First-principles data

CaF2 (P-31m, trigonal) was studied in r2SCAN+U, where its cell volume equals 138.2 Å³, its number of atoms in the cell equals 9 and its volume per atom equals 15.36 Å³.
quadruple perovskite Mn4Cu3DyO12 was studied in r2SCAN, where its volume of the conventional unit cell (40 atoms) equals 378.0 Å³ and its volume per atom equals 9.450 Å³.
Within r2SCAN, Heusler AlPt2Sc is found to have a cell volume (Z = 4) of 256.2 Å³.
Within r2SCAN, TaRu2 (Pnma) is found to have a cell volume V (Z = 4) of 180.2 Å³.